Calculations on AgMo2KC2 (space group No. 187) with PW91 yield a volume of the unit cell (Z = 1) of 95.13 Å³ and a volume per atom of 15.86 Å³.
With r2SCAN+rVV10, we obtain for Sn3ZnAg7GdTe4Se8 (space group No. 1) a volume of the unit cell (Z = 1) of 671.3 Å³.
With PBE0-1/3, we obtain for Hg2Cd4STe5 (space group No. 156) a volume of the unit cell of 399.2 Å³, a number of atoms in the cell of 12 and a volume per atom of 33.26 Å³.
Calculations on SnWS4 (space group No. 156) with rVV10 yield a volume of the unit cell (Z = 1) of 127.5 Å³.
With r2SCAN+D4, we obtain for Ag2S (space group C2/c) a volume of the unit cell (12 atoms) of 228.0 Å³.
Calculations on In4PN3 (space group P-43m) with GFN1-xTB (tight binding) yield a volume of the unit cell (8 atoms) of 157.1 Å³ and a volume per atom of 19.64 Å³.
With PBE+D3, we obtain for wurtzite ZnO (space group P63mc) a volume of the unit cell (4 atoms) of 48.81 Å³.
With r2SCAN+rVV10, we obtain for AlScNiS4 (space group No. 8) a volume of the unit cell (Z = 2) of 245.8 Å³.
With PET-OMat-S (machine-learned potential), we obtain for Ag2LiH6 (space group No. 150) a volume of the unit cell (9 atoms) of 82.60 Å³.
With LDA, we obtain for cubic BTO (space group No. 221) a volume of the unit cell of 61.45 Å³ and a number of atoms in the cell of 5.
Calculations on ZnCuLi4Si2 (space group No. 115) with r2SCAN yield a volume of the unit cell (Z = 1) of 102.9 Å³ and a volume per atom of 12.86 Å³.
Calculations on CaMn2Sb2 (space group P4mm) with r2SCAN yield a volume of the unit cell of 142.7 Å³ and a number of atoms in the cell of 5.
Calculations on RuY (space group No. 221) with r2SCAN yield a volume of the unit cell (Z = 1) of 39.04 Å³.
With r2SCAN, we obtain for NbV2Sb (space group Ama2) a volume of the unit cell (16 atoms) of 257.3 Å³ and a volume per atom of 16.08 Å³.
Calculations on HgCsAs3O6 (space group No. 146) with PBEsol yield a volume of the unit cell (hexagonal axes, 33 atoms) of 661.0 Å³.
With PET-OMat-S (machine-learned potential), we obtain for NiRu3Si8 (space group Pm-3m) a volume of the unit cell (Z = 1) of 177.9 Å³.
Calculations on Ba2TiSnO6 (space group P4mm) with PBE yield a volume of the unit cell (Z = 1) of 141.6 Å³ and a volume per atom of 14.16 Å³.
With r2SCAN, we obtain for bcc tantalum metal a volume of the unit cell (2 atoms) of 36.21 Å³.
With PBE, we obtain for Hf4CNS2 (space group No. 162) a volume of the unit cell (Z = 3) of 351.7 Å³.
Calculations on InBO3 (indium orthoborate) (space group No. 63) with r2SCAN+rVV10 yield a volume of the unit cell (20 atoms) of 217.0 Å³ and a volume per atom of 10.85 Å³.
With PET-MAD-S 1.6 (machine-learned potential), we obtain for Co2Pt2GeSi3 (space group No. 6) a volume of the unit cell of 109.4 Å³ and a number of atoms in the cell of 8.
Calculations on Ni4CoFeMn6 (space group No. 139) with MEAM (force field) yield a volume of the unit cell of 279.7 Å³ and a number of atoms in the cell of 24.
Calculations on Ti3SnO8 (space group R-3) with rigid-ion Morse (force field) yield a volume of the unit cell (hexagonal axes, Z = 3) of 367.3 Å³.
Calculations on NiZn2 (space group Cmcm) with r2SCAN yield a volume of the unit cell (Z = 4) of 147.0 Å³.
Calculations on Zr2GeTiO8 (space group No. 82) with PBEsol yield a volume of the unit cell (24 atoms) of 252.0 Å³.
With r2SCAN, we obtain for Zn3Ni12Hf (space group No. 229) a volume of the unit cell of 365.4 Å³ and a number of formula units Z of 2.
Calculations on Bi2CuKCs4 (space group No. 166) with PET-OMat-S (machine-learned potential) yield a volume of the unit cell (hexagonal axes, Z = 3) of 1143 Å³.
Calculations on Al4ZrSc (space group No. 216) with MS1 yield a volume of the unit cell of 430.3 Å³ and a number of formula units Z of 4.
With r2SCAN, we obtain for ZrZnGa2 (space group I4/mmm) a volume of the unit cell (16 atoms) of 270.2 Å³ and a volume per atom of 16.89 Å³.
Calculations on AlAgSr (space group No. 189) with PBEsol yield a volume of the unit cell (9 atoms) of 215.3 Å³ and a volume per atom of 23.93 Å³.
Calculations on NaMgMn2GeAs (space group P4mm) with r2SCAN yield a volume of the unit cell (6 atoms) of 112.7 Å³.
Calculations on VPtTe2 (space group No. 14) with r2SCAN+rVV10 yield a volume of the unit cell (16 atoms) of 379.8 Å³.